DFT results

- (110)-oriented cubic GaZnPdRh surface (F4̄3m, no. 216), 12.7-Å-thick slab: r2SCAN workfunction 4.83 eV
- monoclinic C₁₂H₁₆Cl₂N₄Ni (P2₁/c, no. 14): r2SCAN+rVV10 effective density of states in the valence band at 300 K 3.7e+20 cm^-3, energy separation to the next valence band of the same spin 0.00 eV, absolute energy difference between the majority- and minority-spin VBMs 0.64 eV
- tetragonal BiAsO₄ (I4₁/amd, no. 141): HSE06 median ħω of optical transitions 8.977 eV
- ML arsenene on a VN (100) electrode: r2SCAN+rVV10 with HSE06 band edges (remark: this method failed a lab check: a barrier's change between two contacts, against spectra) n-type Schottky barrier height 0.376 eV, p-type Schottky barrier height 1.729 eV
- tetragonal GaCsI₄ (I4̄, no. 82): r2SCAN+rVV10 ⟨q_Bader⟩(Cs) 0.85 e, ⟨q_Bader⟩(Ga) 1.05 e, ⟨q_Bader⟩(I) -0.47 e
- trigonal Np₂ScRb₃O₉ (P3̄m1, no. 164): r2SCAN electron DOS effective mass 7.2 mₑ, Nc at 300 K 4.8e+20 cm^-3, spacing of the two lowest conduction bands in the spin channel of the CBM 0.00 eV, valence-band density-of-states effective mass 40 mₑ, effective density of states in the valence band at 300 K 6.3e+21 cm^-3, energy separation to the next valence band of the same spin 0.25 eV
- Y4Ir13Si9 (Pmmn): r2SCAN number of electrons in occupied 4d states per Y atom 2.1, occupied Y 4d band centre relative to EF -3.17 eV, number of electrons in occupied 5d states per Ir atom 8.1, occupied Ir 5d band centre relative to EF -3.47 eV, number of electrons in occupied 3p states per Si atom 2.8, occupied Si 3p band centre relative to EF -4.73 eV
- amorphous Sc₄₀O₆₀, Cl on the O site (ClO), site-averaged, electron reservoir at the VBM and atomic reservoirs of Cl₂ and O₂ molecules: HSE06 (remark: this method failed its lab check; a learned potential made the glass) defect formation energy E_f in the +1 charge state -0.29 eV
- SmTlTe2 (R-3m), (11-20) surface, 4.5 Å film: PBEsol surface energy 0.44 J/m2
- Ba7SnBi2O2 (I4/mmm): r2SCAN+rVV10 bulk modulus divided by modulus of rigidity 1.64, longitudinal wave velocity 3.38 km s⁻¹, speed of sound (transverse waves) 1.96 km s⁻¹, vm 2.18 km s⁻¹, Debye temperature (ΘD) 199 K, κL,min 0.38 W/m-K
- BaAu2F8 (I-4): r2SCAN energy above the convex hull 0.0 meV atom⁻¹, atomization energy per atom 3.55 eV/atom, mass density 6.31 g/cc, formation enthalpy with spin-orbit coupling -2.126 eV/atom
- triclinic C₁₄H₈AgN₃O₃ (P1̄, no. 2): r2SCAN+rVV10 ⟨q_Bader⟩(Ag) 0.66 e, ⟨q_Bader⟩(C) 0.13 e, ⟨q_Bader⟩(O) -0.58 e, ⟨q_Bader⟩(N) -0.55 e
- monoclinic Sn₄SeS₅ (C2/m, no. 12): r2SCAN+rVV10 density of states at the Fermi energy 0.27 per eV per atom
- tetragonal Cr₂PbSrO₈ (I4̄m2, no. 119): PBEsol (remark: without LO-TO splitting) highest phonon wavenumber at q = 0 (without LO–TO splitting) 897 cm⁻¹
- amorphous HfAl2O5, Ru on Al's site, mean over sites: HSE06 (remark: this method failed its lab check; a learned potential made the glass) defect U_eff, charge state +2 1.20 eV, defect U_eff, charge state +1 1.15 eV, defect U_eff, charge state 0 1.06 eV
- hexagonal OsHfGe (P6̄2m, no. 189): r2SCAN density of states at the Fermi level with spin-orbit coupling 0.41 per eV per atom
- tetragonal MgGeN₂ (I4̄2d, no. 122): r2SCAN mass density 4.43 g/cc, formation energy with respect to competing phases 27 meV atom⁻¹, atomization energy per atom 4.50 eV/atom; vs lab value: MgGeN2 (Pna21): density 4.41 g/cm³ (X-ray density, X-ray powder diffraction)
- Rb2CdZrO4 (I-4): MACE-MPA-0 (machine-learned potential) (remark: without LO-TO splitting) highest phonon wavenumber at q = 0 (without LO–TO splitting) 700 cm⁻¹
- DyOF (R-3m), Hf on Dy's site, in the growth that favours it most: r2SCAN with HSE06 band edges defect formation energy at the valence band maximum (q = +1) -4.25 eV, defect formation energy at the valence band maximum (q = -1) 7.39 eV
- (201)-oriented monoclinic Ti₂Zr₂C₃ surface (C2/m, no. 12): r2SCAN surface energy 2.18 J/m2
- La₃In on a CdS (101̄0) substrate: r2SCAN interfacial energy γ -2.59 J/m2
- trigonal Sn₂MnY₆S₁₄ (P3, no. 143), evaluated at temperature T = 300 K: r2SCAN size of cubic forces relative to harmonic forces in per cent for classical thermal motion 18, Γ_4ph as a percentage of Γ_total for heat-carrying phonons 8, percentage contribution of tunneling to thermal conductivity 21
- monoclinic ZrO₂, F–C defect pair (FO–CO): HSE06 (remark: the host may rearrange around C_O(+4)) binding energy (C_{O}⁴⁺ + F_{O}⁺ -> (C_{O}–F_{O})⁵⁺, positive means attraction) -0.12 eV
- cubic MgTe (Fm3̄m, no. 225), -0.5% axial strain in the [001] direction: r2SCAN median ħω of optical transitions 4.901 eV